Computed values

Compound & Symmetry & System & Functional & Remark & E$_{surf}$ [J/m^2] \\
\hline
Rb2Na & P63/mmc & (11-26) surface & r²SCAN+rVV10 & perhaps lowered by a distortion & 0.1 \\
VMoTaO6 & P-421m & (001) surface, 17.1 Å film & HSE12 & doubtful: it includes the strain energy of another functional's geometry & 2.3 \\
CaLaCuFeO5 & P4mm & (110) surface & r²SCAN+U & - & 1.4 \\
monoclinic Ca$_2$OBr$_2$ & #11 & (001) surface & r2SCAN meta-GGA & - & 0.1 \\
ullmannite-type BiIrSe & - & (210) surface & r2SCAN meta-GGA & - & 1.0 \\
monoclinic V$_2$W$_5$ & #12 & (112) surface, top layer V$_2$W$_5$, then V$_2$W$_5$ & r2SCAN meta-GGA & - & 3.4 \\
AuAg5 & P4/mmm & (110) surface, 4.1 Å film & r²SCAN+SOC & doubtful: it includes the strain energy of another functional's geometry & 1.1 \\
Sc6ZnTe2 & P-62m & (11-21) surface & r²SCAN+rVV10 & - & 1.3 \\
Ba8ZnB6N12 (110) surface & Fd-3m & - & r2SCAN meta-GGA & may be polar & 0.9 \\
Li5ReN4 & Pmmn & (010) surface & r2SCAN meta-GGA & - & 1.0 \\
TaWFe6 & R-3m & (0001) surface & r2SCAN meta-GGA & - & 1.8 \\
tetragonal Au$_2$RhIn & #123 & (001) surface & r2SCAN meta-GGA & - & 1.2 \\
trigonal BiPo$_2$O$_5$F & #156 & (11-20) surface & r2SCAN meta-GGA & - & 0.3 \\
Fe3Pt & Immm & (100) surface & r2SCAN meta-GGA & - & 2.3 \\
Ba4Zn3Si20 & Pm-3n & (110) surface & r2SCAN meta-GGA & - & 0.9 \\
SrAg4Cd & P-6m2 & (11-21) surface & DFT (PBEsol) & - & 0.8 \\
rhombohedral HfTi$_6$Sn$_4$ & #166 & (10-11) surface, top layer half a plane of Hf, then TiSn & r2SCAN meta-GGA & - & 1.5 \\
orthorhombic MoRu$_3$ & #59 & (001) surface, top layer 2 Ru, then MoRu & r2SCAN meta-GGA & - & 2.7 \\
hexagonal Zr$_2$MoB$_6$ & #191 & (10-10) surface, 4.6 Å film & SevenNet-0 (machine-learned potential) & - & 2.5 \\
monoclinic PtSi$_{15}$C$_{16}$ & #8 & (001) surface & r2SCAN meta-GGA & - & 2.3 \\
orthorhombic SrCa$_2$Te$_3$ & #71 & (010) surface, 9.6 Å film & SevenNet-0 (machine-learned potential) & - & 0.3 \\
Sc4RuCu2Ga & R-3m & (11-20) surface, ending in Sc4RuCu2Ga over Sc4RuCu2Ga & r2SCAN meta-GGA & - & 1.5 \\
GdPd2Ag & P4/mmm & (212) surface & r2SCAN meta-GGA & - & 1.2 \\
monoclinic Ir$_4$Si$_5$ & #11 & (100) surface & r2SCAN meta-GGA & - & 2.1 \\
Ta11Al4 & P2/m & (100) surface & r2SCAN meta-GGA & - & 2.6 \\
tetragonal NiSc$_6$N$_4$ & #139 & (112) surface, no spin & r2SCAN meta-GGA & - & 1.4 \\
hexagonal TiWSi & #189 & (10-10) surface & r2SCAN meta-GGA & - & 2.6 \\
rhombohedral KHf$_4$Se$_8$ & #166 & (0001) surface & r2SCAN meta-GGA & - & 0.1 \\
chalcopyrite BeSiAs$_2$ & - & (101) surface & r²SCAN+rVV10 & - & 1.2 \\
orthorhombic BaRu$_2$Si$_2$ & #70 & (111) surface & r2SCAN meta-GGA & - & 1.2 \\
hexagonal ZrCu$_2$Zn$_3$ & #191 & (11-21) surface & r2SCAN meta-GGA & - & 1.6 \\
hexagonal Ti$_2$NiAl$_3$ & #194 & (10-10) surface, 13.2 Å film & r2SCAN meta-GGA & doubtful & 1.8 \\